When LiCrSiO4 [P4_122] is calculated with r2SCAN+U, the unit cell volume is 250.0 Å³ and the number of atoms in the cell is 28.